Computed values

formula, space group, theory, result
C4H4Li2O6, C2, r²SCAN+rVV10, ΔE_hull 131 meV per atom; E_coh per atom 4.96 eV per atom; mass density 1.88 g/cm3
GeVO4, Cmmm, r²SCAN+U, ΔE_hull 6 meV per atom; mass density 5.43 g/cm3
C10H14O2, "P21, #4", r²SCAN+rVV10, ΔE_hull 120 meV per atom; E_coh per atom 4.69 eV per atom; mass density 1.26 g/cm3
Cm(BF4)3, "P63/m, #176", DFT-r2SCAN, ΔE_hull 0.0 meV per atom; E_coh per atom 5.43 eV per atom; mass density 4.16 g/cm3; total magnetization 7 μB per formula unit; formation energy with SOC -3.361 eV per atom
Ca2AlTaO6, I4/m, DFT-r2SCAN, ΔE_hull 15 meV per atom; E_coh per atom 6.63 eV per atom; mass density 5.75 g/cm3; formation energy with SOC -3.349 eV per atom
Tl3CmS3, "P21/m, #11", r²SCAN+rVV10, ΔE_hull 0.0 meV per atom; E_coh per atom 4.03 eV per atom; mass density 7.77 g/cm3; total magnetization 0.00 μB per formula unit; formation energy with SOC -1.044 eV per atom
Ra2As6O11, "P1, #1", DFT-r2SCAN, ΔE_hull 0.0 meV per atom; E_coh per atom 4.47 eV per atom; mass density 5.36 g/cm3; formation energy with SOC -1.764 eV per atom
Rb2LiNp3O12, "R-3m, #166", DFT-r2SCAN, ΔE_hull 53 meV per atom; E_coh per atom 5.37 eV per atom; mass density 5.84 g/cm3; formation energy with SOC -2.634 eV per atom
C13H18N2O6, P-1, r²SCAN+rVV10, ΔE_hull 129 meV per atom; E_coh per atom 4.77 eV per atom; mass density 1.51 g/cm3
Tl3TeBr7, "Cm, #8", r²SCAN+rVV10, ΔE_hull 73 meV per atom; E_coh per atom 2.48 eV per atom; mass density 5.42 g/cm3; formation energy with SOC -0.613 eV per atom
Na3In3GeO8, R-3m, DFT-r2SCAN, ΔE_hull 34 meV per atom; E_coh per atom 4.34 eV per atom; mass density 5.39 g/cm3
CuSH, P21, r²SCAN+rVV10, ΔE_hull 34 meV per atom; E_coh per atom 3.35 eV per atom; mass density 3.79 g/cm3
C13H14O3S, "P-1, #2", r²SCAN+rVV10, ΔE_hull 151 meV per atom; E_coh per atom 4.90 eV per atom; mass density 1.44 g/cm3
BaSr6Ag2, "C2/m, #12", DFT-r2SCAN, ΔE_hull 51 meV per atom; E_coh per atom 2.15 eV per atom; mass density 3.28 g/cm3
K5AgO2Cl2, "Cmmm, #65", r²SCAN+rVV10, ΔE_hull 5 meV per atom; E_coh per atom 3.18 eV per atom; mass density 2.74 g/cm3
RaAl2Sb2O7, R32, DFT-r2SCAN, ΔE_hull 0.0 meV per atom; E_coh per atom 5.34 eV per atom; mass density 4.95 g/cm3; formation energy with SOC -2.528 eV per atom